Simulation summary

CaCo2Si2 (space group I4/mmm), (001) surface, ending in half a plane of Ca over Si by r²SCAN => surface formation energy 1.4 J m⁻²
Pb<sub>3</sub>S<sub>2</sub>BrCl (space group Cm) by rSCAN => directional harmonic mean hole mass ⟨1/m<sub>h</sub>*⟩⁻¹ 0.387 m_0
KLi<sub>2</sub>As (space group Pmmn) by r2SCAN + SOC => intrinsic carrier density at 600 K 3.5e+14 cm⁻³, intrinsic carrier density at 900 K 3.2e+16 cm⁻³
a-Ta<sub>75</sub>P<sub>25</sub> (at.%) by r²SCAN (remark: a learned potential made the glass) => isochoric specific heat capacity from harmonic phonons at 500 K 0.169 J/g·K, isochoric specific heat capacity from harmonic phonons at 600 K 0.170 J/g·K
CaScPt (space group P4/nmm) by r²SCAN => cell volume per atom 25 Å3/atom
CsCd<sub>2</sub>BO<sub>3</sub>Cl<sub>2</sub> (space group R32) by LDA => bulk modulus K 28 GPa
CrFeRu<sub>2</sub> (space group Amm2) by r²SCAN => shortest Cr–Fe bond length 2.38 Å, shortest Cr–Ru bond length 2.49 Å, shortest Fe–Ru bond length 2.52 Å
K<sub>2</sub>PuS<sub>3</sub> (space group C2/m) by r2SCAN+rVV10 shifted to the HSE06 gap => calculated absorption onset energy minus bandgap 0.18 eV, energy at which direct absorption first reaches 10 per micrometre 1.99 eV, absorption coefficient at 589 nm from direct transitions 13 per μm, ideal solar cell efficiency η (thickness L = 0.5 μm, direct absorption) 23.7 %
MgZnTe2 (space group R3m), -0.75% biaxial strain in the (0001) plane by r²SCAN => lattice constant a 4.403 Å, length of lattice vector c 22.01 Å, ρ 4.651 g/cm^3, average distance from each atom to its closest neighbor 2.682 Å, shortest Zn–X distance (X in the first shell) 2.652 Å, longest Zn bond length in the first coordination shell 2.681 Å
CaMg<sub>3</sub>Ge<sub>8</sub> (space group R-3m) by HISS => calculated E<sub>g</sub> 0.0 eV
Y<sub>3</sub>Mg<sub>3</sub>CuGa<sub>2</sub> (space group P-62m) by r²SCAN => reflectivity (450 nm) 56 %, reflectivity (550 nm) 63 %, reflectivity (633 nm) 58 %, reflectivity (650 nm) 59 %
polar orthorhombic zirconia by r²SCAN (remark: signs depend on the cell's orientation) => electronic contribution to the Pockels coefficient r<sub>13</sub> 0.95 pm/V, electronic contribution to the Pockels coefficient r<sub>33</sub> -1.59 pm/V, electronic contribution to the Pockels coefficient r<sub>23</sub> 0.48 pm/V, electronic contribution to the Pockels coefficient r<sub>51</sub> 0.94 pm/V, electronic contribution to the Pockels coefficient r<sub>42</sub> 0.51 pm/V
InGa<sub>2</sub>AlN<sub>2</sub>P<sub>2</sub> (space group Pm) by PBEsol+D3 => energy of mixing ΔE<sub>mix</sub> (reference states: Ga<sub>3</sub>AlN<sub>2</sub>P<sub>2</sub> and In<sub>3</sub>AlN<sub>2</sub>P<sub>2</sub>, both in space group Amm2) 11.27 meV per atom
LaBi(100) on a Li<sub>3</sub>Sb(100) substrate, coincidence cell 3 by r2SCAN+rVV10 => minimum distance across the interface d<sub>min</sub> 2.69 Å, interfacial dipole 1.12 eV
Pd3Cr on amorphous SiO2 by r2SCAN with HSE06 band edges (remark: a learned potential made the glass; doubtful) => Schottky barrier height for holes 4.654 eV
Y<sub>2</sub>ScMg (space group P4/mmm) by r²SCAN => mean imaginary part of the interband dielectric function from 800 to 2500 nm 34
B4P2AsSb (space group R3m) by PET-MAD-S 1.6 (machine-learned potential) => frequency of the lowest Γ-point optical mode (negative values denote imaginary frequencies) 95.32 cm^-1
tetragonal PrRu2Si2 (space group No. 139) by r²SCAN => E<sub>form</sub> -0.9 eV per atom
ScO2 (space group C2/m), +1.5% uniaxial strain along [100] by optB88-vdW => cell volume per atom 11 Å3/atom
Ni2RhAl3 (space group P3m1) by MACE-MPA-0 (machine-learned potential) => E<sub>form</sub> -0.3 eV per atom
SrCaZnP<sub>2</sub> (space group Cmc2<sub>1</sub>), point defect V<sub>Zn</sub> by r2SCAN with HSE06 band edges (remark: further charges may be stable) => ZPL position for electron capture by a center of charge +2 0.52 eV, Franck–Condon relaxation energy on electron trapping by the +2 charge state 0.26 eV, average phonon energy for electron capture in charge state +2 20 meV, lower bound to the Huang-Rhys S factor for electron capture at a centre in charge state +2 12.8, classical CC-diagram barrier to nonradiative electron trapping by a defect of charge +2 0.07 eV
Cs<sub>2</sub>ZrI<sub>2</sub>Br<sub>4</sub> (space group I4/mmm) by r2SCAN+rVV10 => cell volume per atom 38 Å3/atom
lithium calcium germanate (space group I-42m), point defect Sb<sub>Ge</sub> by HSE06 => (+/-) level relative to the valence band maximum 4.23 eV, (+/-) level's depth below the conduction band minimum 1.94 eV
MnP-type PdGe (space group Pnma) by r²SCAN => λ<sub>e</sub>-ph 0.32, relative contribution of the three lowest phonon branches to λ 28 %, superconducting transition temperature 0.00 K, anisotropic T<sub>c</sub> 0.00 K, electronic heat capacity coefficient renormalised by electron-phonon coupling 1.6 mJ/(K² mol of formula units), DOS at E<sub>F</sub> summed over both spin channels 0.26 per eV per atom
Ge<sub>2</sub>Se<sub>3</sub> (space group R-3m), at a temperature of 300 K by r2SCAN+rVV10 (remark: metallic, and in good metals electrons carry most of the heat; the lattice part leaves out scattering by electrons, so may be too high) => phonon thermal conductivity 2.9 W/mK, lattice thermal conductivity without isotope scattering 2.9 W/mK, κ<sub>L</sub> at 100 nm grain size 2.3 W/mK, lattice contribution to the thermal diffusivity 1.6 mm²/s, isochoric heat capacity per unit volume 1.80 MJ/(m³ K), heat-capacity-weighted mean anharmonic linewidth relative to frequency (%) 2.5
Ge(TeO<sub>3</sub>)<sub>2</sub> (space group P2<sub>1</sub>/c), point defect Cr<sub>Te</sub> by r2SCAN with HSE06 band edges => unpaired-spin count for q = +2 0.00, unpaired-spin count for q = +1 1, unpaired-spin count for q = 0 2, unpaired-spin count for q = -1 3, unpaired-spin count for q = -2 4
K2Cu2ThS4 (space group C2/m) by r²SCAN => mean K Bader volume 21.4 Å3, mean Cu Bader volume 13.5 Å3, mean Th Bader volume 20.3 Å3, mean S Bader volume 29.6 Å3
YFe2CP (space group Cmcm) by r²SCAN => single-crystal elastic constant C11 265 GPa, single-crystal elastic constant C12 90.3 GPa, single-crystal elastic constant C13 84.8 GPa, single-crystal elastic constant C22 272 GPa, single-crystal elastic constant C23 43.3 GPa, single-crystal elastic constant C33 253 GPa
LaSi<sub>2</sub>P<sub>6</sub> (space group Cmc2<sub>1</sub>), point defect N<sub>P</sub>, 4a site (0, 0.16, 0.72), most favorable growth conditions for the defect by r2SCAN with HSE06 band edges (remark: further charges may be stable) => midgap formation energy 1.90 eV
Cu<sub>4</sub>PdS<sub>4</sub> (space group I-42m) by r²SCAN => energy width ΔE of the hyperbolic window 0.00 eV, mean imaginary part of the interband dielectric function from 800 to 2500 nm 29
NaInSe2 (space group R-3m) by r2SCAN+rVV10 => net magnetic moment μ 0.0 μ_B/atom
YMoC2 (space group Pnma), (001) surface, ending in C over Mo by r²SCAN => mean in-plane tensile surface stress -2.3 N/m